Calculated properties

formula & symmetry & functional & result \\
\hline
MoSSe & No. 186 & PBE+D3(BJ) & volume of the unit cell 110.5 Å³; number of atoms in the cell 6 \\
Cr3C & Cmcm & r²SCAN & volume of the unit cell 162.4 Å³; number of atoms in the cell 16 \\
MgSO4·H2O & C2/c & r²SCAN & volume of the unit cell 355.7 Å³; number of atoms in the cell 36 \\
TaFe4Ni & F-43m & r²SCAN & volume of the unit cell 300.2 Å³; number of atoms in the cell 24 \\
Cu4I3Cl & P-43m & GFN1-xTB (tight binding) & volume of the unit cell 219.0 Å³; number of formula units Z 1 \\
Li2Ag2SiTe4 & I-42m & r²SCAN & volume of the unit cell (Z = 2) 489.6 Å³ \\
Ga$_{2}$NAs & No. 160 & PET-OMat-S (machine-learned potential) & volume of the unit cell (hexagonal axes) 208.1 Å³; number of atoms in the cell 12 \\
Nb$_{3}$Ca$_{2}$KO$_{10}$ & No. 11 & r²SCAN & volume of the unit cell 882.6 Å³; number of formula units Z 4 \\